formula  symmetry  method  result
SrCrAs  #194  r2SCAN  total magnetic moment 0.00 μB/formula unit
TiMnBe4  #216  r2SCAN  magnetic moment per formula unit 1.00 μB
Ba3Fe2RuO9  #186  r²SCAN+U  total magnetic moment 0.00 μB per formula unit
PbS  #11  r2SCAN  net magnetic moment 0.00 μB/formula unit
YGa  #63  rev-vdW-DF2  magnetic moment per formula unit 0.00 μB
Li2O  Fm-3m  r2SCAN  magnetic moment per formula unit 0.00 μB
Zr2BeP2  #194  r2SCAN  total magnetic moment 0.00 μB/formula unit
HfZrO2Se2  P4mm  r2SCAN  net moment 0.00 μB/formula unit